Simulation summary

- Cu2CoMo (P4mm, No. 99): MACE-MPA-0 (machine-learned potential) formation energy 0.14 eV/atom